Calculations on Sn<sub>4</sub>AuAg<sub>3</sub> [Cmce] with rMS-RPBEl (remark: doubtful: it includes the strain energy of another functional's geometry) yield an E<sub>f</sub> of -0.08 eV atom⁻¹.